We ran r2SCAN meta-GGA on the (101) surface of SrCu2(BO3)2 (I4/mcm) (ending in O over Cu) and found that its γ_surf is 0.5 J/m^2.
We ran r2SCAN meta-GGA on the BeMnCaP2(01-12) surface (#164) and found that its γ_surf is 0.6 J/m^2.
We ran DFT (PBEsol) on the (100) surface of rock-salt TiN (Fm-3m) and found that its γ_surf is 1.5 J/m^2.
When the Al2CuAg2(10-11) surface (#166) (4.9 Å thick film) is calculated with DFT-LDA (remark: doubtful: it includes the strain energy of another functional's geometry), the γ_surf is 1.4 J/m^2.